Simulation summary

* La2InN in Cmcm, no. 63: r2SCAN meta-GGA modulus of the nitrogen nuclear quadrupole coupling e²Qq/h 0.601 MHz, frequency of the uppermost N NQR line 0.498 MHz